Calculated properties

LDA run on CdCrSi in C2, monoclinic finished: total spin moment per formula unit = 0.00 μB
r2SCAN run on Sn2Ta2O9 in P2/m, monoclinic finished: magnetic moment = 0.00 μB/formula unit